- ScAlN2 (P4/mmm), -1.2% biaxial strain in the (100) plane: GW (G0W0@LDA) computed lowest direct band-gap energy E_dir 1.589 eV
- Ta2CAs (P63/mmc): r2SCAN meta-GGA r2SCAN resistivity of a square wire of width 8 nm at 300 K 26.2 uOhm cm
- Lu2CBr2 (R-3m): r2SCAN+rVV10 D_calc 7.90 g/cm^3, decomposition energy (negative if stable) -76 meV per atom, E_coh per atom 5.52 eV/atom
- wurtzite indium nitride, +3% uniaxial strain along [0001]: vdW-DF-cx E_strained − E_unstrained 7.267 meV per atom, uniaxial stress (tension positive) 4.926 GPa
- HgK2Se2 (I4/mmm, #139): r2SCAN+rVV10 D_calc 3.95 g/cm^3, decomposition energy (negative if stable) 19 meV per atom, E_coh per atom 2.57 eV/atom
- RbY(CO3)2 (R-3m): r2SCAN meta-GGA net spin moment 0.00 μB/atom
- InRuTb2 (Fm-3m, #225): a learned potential, at 300 K with vibrations, on a structure that the potential relaxed and DFT didn't vibrationally corrected equilibrium volume at 300 K (machine learning interatomic potential) 22.79 A^3/atom
- antifluorite lithium sulfide, +2.4% biaxial strain in the (111) plane: AM05 m_e* 0.41 m_0